First-principles data

With hybrid DFT (HSE06), we obtain for AgAsGe$_{2}$S$_{6}$ (C2/c, monoclinic) a computed energy band gap of 1.97 eV. Calculations on CaCu$_{2}$Ga$_{2}$Sc (P-3m1, trigonal) with TASK yield an electronic density of states near the Fermi level (within about 0.2 eV) of 0.374 states/eV per atom.